Computed values

Ti2CN (#123), temp. 300 K by r²SCAN -> cubic forces at classical thermal displacements percent of harmonic 10, four phonon percent of heat carrying phonons scattering 2, tunnelling percent of conductivity 0.00
klebelsbergite (Sb4O4(SO4)(OH)2), substitutional N impurity at the O site (N(O)), 4a site at (0.12, 0.49, 0.59) by r2SCAN with HSE06 band edges (remark: further charges may be stable) -> unpaired electrons (charge +1) 0.00, unpaired electrons (charge 0) 1, unpaired electrons (charge -1) 0.00
C31H19N3 (#9), -0.5% biaxial strain parallel to (001) by rVV10 -> lattice constant a 16.48 Å, lattice constant b 13.97 Å, lattice constant c 9.183 Å, density 1.367 g/cm³, mean distance to the nearest neighbour 1.169 Å, shortest distance from N to its first shell of neighbours 1.166 Å
Mg2Rh (#62) by r²SCAN -> mean Bader basin volume (Mg) 6.2 Å³, mean Bader basin volume (Rh) 37.0 Å³